- tetragonal BaAg₂Si₂ [I4/mmm, tetragonal]: optB86b-vdW conventional cell volume (10 atoms) 214.4 Å³, volume per atom 21.44 Å³
- cubic Y₂AuIn [Fm-3m, cubic]: GGA-PBE conventional cell volume 405.1 Å³, number of formula units Z 4, volume per atom 25.32 Å³